Formula, Space group, System, Theory, Remark, Result, experimental value
intermetallic Y2ScRh3, -, "slab cut parallel to the (010) plane, about 14 Å thick ({110} on the underlying cubic axes), with Pt for the outermost Rh", DFT (r2SCAN), -, work function Φ 3.33 eV, -
rhombohedral YOF, R-3m, manganese-for-yttrium substitution, DD-RSH-CAM, -, (-1/-2) CTL above the VBM 7.98 eV; (-1/-2) CTL below the CBM 0.55 eV, -
intermetallic TaNi2Al3, P4/mmm, -, DFT-PBEsol, -, "elastic tensor component C33 212.7 GPa; elastic tensor component C44 128.8 GPa; free-carrier plasma energy averaged over all directions 4.756 eV; bare in-plane plasma frequency ωp,ab 4.720 eV; Drude plasma energy ħω_p along the c axis 4.828 eV; direction-averaged ρλ 12.72 10⁻¹⁶ Ω m²", -
intermetallic SrRhAl4, Pmma, -, DFT (r2SCAN), -, magnetization M 0.00 μ_B/atom, -
intermetallic FeNi4Cu3, P4/mmm, -, MACE-MPA-0 (machine-learned potential), -, Hill-averaged shear modulus GH 68.40 GPa; Young's modulus E in the Hill approximation 179.0 GPa; elastic tensor component C11 264.6 GPa; elastic tensor component C12 60.51 GPa; elastic tensor component C13 132.6 GPa; elastic tensor component C33 226.1 GPa, -
strontium tantalum nitride Sr2TaN3, C2/c, -, G0W0 from r2SCAN, -, "calculated Eg^dir (G0W0, no excitonic effects) 3.87 eV", -
TbTmCu2O2Se2, P4mm, -, DFT (r2SCAN), 4f levels left out, calculated energy band gap 1.69 eV, -
barium chromium oxide Ba5Cr5O14, C2/m, -, r2SCAN+U, -, valence-band effective DOS at 300 K 7.4e+20 per cm³; E(VB) − E(VB−1) in the spin channel of the valence-band maximum 0.08 eV; energy distance to the opposite-spin VBM 0.66 eV, -
yttrium scandium antimonide YScSb2, R-3m, -, r2SCAN+rVV10, -, R at λ = 450 nm 41 %; R at λ = 550 nm 42 %; R at λ = 633 nm 42 %; R at λ = 650 nm 42 %, -
Ru5NiSi6, C2/m, -, vdW-DF-cx, -, calculated energy band gap 0.00 eV, -
non-crystalline As30Ge36Te34, -, -, r2SCAN with HSE06's shift, "a learned potential made the glass; this method failed a lab check: Tauc gap, between like materials", calculated optical band gap Eg from the Tauc plot 0.454 eV, -
barium strontium arsenide Ba3Sr2As3, P6_3/mcm, -, r2SCAN+rVV10, -, crystallographic density Dx 4.90 g cm⁻³, -
amorphous Ga0.9Si0.1O1.55 on monolayer MoTe2, -, -, DFT (r2SCAN), a learned potential made the glass; this method failed its lab check, density of the dielectric 4.501 g cm⁻³; insulator ε∞ 3.117, -
intermetallic Ti2PdAuAl2, P-6m2, -, DFT (r2SCAN), -, Bader volume averaged over Ti sites 11.2 Å3; Bader volume averaged over Pd sites 26.0 Å3; Bader volume averaged over Au sites 29.2 Å3; Bader volume averaged over Al sites 9.0 Å3, -
silver niobium oxide Ag2Nb4O11, Cc, "gap: HSE06, wavelength: 2000, pitch: 900, height: 1000", "Meep, on r2SCAN with the gap of HSE06", -, metalens zone efficiency at 2000 nm 47.7 %, -
intermetallic V3Mo5, P4/mmm, "-1.5% biaxial strain in the (001) plane, other dimensions held", DFT-PBEsol, -, lowest q = 0 optical phonon frequency ν_opt (minus sign if imaginary) 74.78 cm-1, -
palladium rhodium selenide Pd5RhSe12, C2/m, -, r2SCAN+rVV10, -, N(EF) 0.17 per eV per atom, -
strontium erbium rhenium oxide Sr2ErReO6, Fm-3m, -, DFT (r2SCAN), -, elastic modulus c11 308 GPa; elastic modulus c12 90.3 GPa; elastic modulus c44 47.3 GPa, -
Ag2CrO2, P-3m1, "neutral Ag-on-Cr antisite, 35-atom cell", DFT-PBEsol, -, density of states within about 0.4 eV of the Fermi energy 0.356 states/eV per atom; spin polarization around the Fermi energy 81.32 %; net μ_spin per cell 13.8 μ_B; largest local magnetic moment (spin contribution) 2.020 μ_B, -
cubic BaSnO3, Pm-3m, "Mn on Sn's site, in the growth that favours it most", r2SCAN with HSE06 band edges, further charges may be stable, "formation energy (charge -1, Fermi level at VBM) 3.44 eV; formation energy (charge -2, Fermi level at VBM) 6.70 eV", -
hafnium oxide Hf2O, P-3m1, -, BEEF-vdW, -, ΔHf -1.72 eV/atom, -
Hf2MoCo, Fm-3m, -, DFT (r2SCAN), -, calculated band gap in the presence of spin-orbit coupling 0.00 eV, -
potassium platinum sulfide KPt2S3, R-3m, -, r2SCAN+rVV10, -, crystallographic density Dx 6.46 g cm⁻³; decomposition energy ΔEd (compound minus competing phases) -33 meV per atom; cohesive energy 4.49 eV/atom, KPt2S3 (phase not stated): density = 6.44 g/cm³ (288 K)
neodymium gold germanide NdAu2Ge2, I4/mmm, "(101) surface, Nd-terminated, with Au beneath", DFT (r2SCAN), -, work function Φ 2.45 eV, -
Au2(SeO3)2(SeO4), Cmc21, "interstitial Cu, in equilibrium with the phases into which the crystal would decompose", r2SCAN+rVV10 with HSE06 band edges, further charges may be stable, defect formation energy E^f for a mid-gap Fermi level 1.13 eV, -
indium tantalum sulfide InTaS2, P-6m2, -, DFT (r2SCAN), -, imaginary dielectric function ε2 (interband only) at 3 eV 7.3; imaginary dielectric function ε2 (interband only) at 5 eV 8.8, -
molybdenum iron silicide MoFe3Si2, P4/mmm, -, HISS, -, K0 320 GPa, -
TiTaGe2Sb2, P4mm, -, DFT (r2SCAN), -, titanium electric field gradient (Vzz) -2.37 ×10²¹ V/m²; Ti-site field-gradient asymmetry parameter 0.00; unsigned quadrupole coupling constant (QCC) of Ti 14.2 MHz; Ti NQR frequency ν_NQR (highest line) 3.03 MHz; tantalum electric field gradient (Vzz) -15.5 ×10²¹ V/m²; Ta-site field-gradient asymmetry parameter 0.00, -
potassium niobium oxide KNb4O6, P4/mmm, -, DFT (r2SCAN), -, Bader volume averaged over K sites 16.8 Å3; Bader volume averaged over Nb sites 12.4 Å3; Bader volume averaged over O sites 12.6 Å3, -
intermetallic Y2Ga2Al, C2/m, -, DFT (r2SCAN), "metallic, and in good metals electrons carry most of the heat", bulk/shear modulus ratio 1.46; longitudinal speed of sound 5.32 km/s; sound velocity vT (shear mode) 3.18 km/s; average elastic wave velocity vm 3.52 km/s; Debye temperature (ΘD) 376 K; theoretical minimum κL 0.84 W/(m·K), -
cesium barium niobium selenide CsBaNbSe4, P2_1/m, -, r2SCAN+rVV10 shifted to the HSE06 gap, -, calculated onset energy in excess of the band gap Eg 0.18 eV; photon energy hν at the 10 per micron onset of direct absorption 2.99 eV; optical absorption coefficient for vertical transitions at a wavelength of 589 nm 0.00 per μm; ideal solar cell efficiency for a 0.5 μm thick absorber with direct absorption only 8.0 %, -
silver cadmium aluminum telluride AgCd2AlTe4, I-42m, cadmium on the aluminum site, r2SCAN+rVV10 with HSE06 band edges, -, acceptor ionization energy (0/-1) 0.14 eV; (0/-1) CTL below the CBM 1.69 eV, -